rhombohedral lithium manganese phosphate (LiMnPO<sub>4</sub>) (R-3)
functional: PET-OMat-S (machine-learned potential)
remark: not the ground state
unit cell volume (hexagonal axes): 515.9 Å³
number of atoms in the cell: 42
volume per atom: 12.28 Å³